According to r²SCAN, the TiHfO4 (100) surface (space group Cmmm) (outermost layer O, subsurface HfTiO2, from the bulk band edges) has a conduction band minimum below the vacuum level of 5.36 eV.